{"formula": "Sr2Cu2SiGe5", "sg": "#38", "xc": "MACE-MPA-0 (machine-learned potential)", "bulk modulus K [GPa]": 55}
{"formula": "SrLi2Pt", "sg": "Cmcm", "xc": "PET-OMat-S (machine-learned potential)", "bulk modulus K [GPa]": 31}
{"formula": "NaLi6Sn2", "sg": "Pnnm", "xc": "r2SCAN+rVV10", "bulk modulus K [GPa]": 28}
{"formula": "Ba4Fe", "sg": "#221", "xc": "DFT (LDA)", "remark": "doubtful", "bulk modulus K [GPa]": 19}
{"formula": "Ti6CN2", "sg": "#136", "xc": "DFT (r2SCAN)", "bulk modulus K [GPa]": 209}
{"formula": "RbYMnWO6", "sg": "#4", "xc": "DFT (r2SCAN)", "bulk modulus K [GPa]": 71}
{"formula": "RbNaHfTeO6", "sg": "F-43m", "xc": "r2SCAN+rVV10", "bulk modulus K [GPa]": 179}
{"formula": "AgAlO2 (silver aluminate)", "sg": "#119", "xc": "DFT (r2SCAN)", "bulk modulus K [GPa]": 122}